crystal  symmetry  method  remark  net magnetic moment [μB/formula unit]
CrHfPt6  P4/mmm  WC  another spin order may be lower  2.98
Zr2CrN3  Immm  optPBE-vdW  another spin order may be lower  2.38
BeGa2ThN4  P3121  r2SCAN  -  0.00
Th7Co3  P63mc  r2SCAN  -  0.00
VNi20Sn2B6  Fm-3m  r2SCAN  -  0.96
Ca3BiSb  R-3  r2SCAN  -  0.00
lithium vanadium disulfide (LiVS2)  C2/m  PBEsol  -  0.00
Pt2B  P63/mmc  r2SCAN  -  0.00
KUF6  R-3  HISS  another spin order may be lower  1.00
In3AlSe4  I-42m  r2SCAN+rVV10  -  0.00
KLiCuTaS4  Ama2  r2SCAN  -  0.00
TaCO4  Cmmm  r2SCAN+D4  -  0.00
Sc3Zr3Ni2  Pmc21  r2SCAN  -  0.00
ZrRu2N3  P4/mmm  r2SCAN  another spin order may be lower  1.84
ScCuBe4  Cmmm  r2SCAN  -  0.00
tetrataenite (FeNi)  -  LDA (VWN)  -  3.09